Computed values

r2SCAN+rVV10 run on monoclinic CuSrTe₃Y (P2₁/m) finished: elastic constant C46 = -0.2 GPa
HSE06 hybrid DFT run on rhombohedral CuTi₂Zn₃ (R3̄m) finished: total magnetic moment per atom = 0.50 μB/atom
LDA (VWN) run on LiTl (Pm-3m) finished: density of electronic states g(E) within roughly 0.2 eV on either side of the Fermi level = 0.336 states/eV per atom, average band velocity magnitude at E_F = 13.14 10⁵ m/s
vdW-DF3-opt2 run on orthorhombic AsB₄PSb₂ (Amm2), under biaxial strain of -1.5% in the (010) plane finished: theoretical bandgap energy = 0.51 eV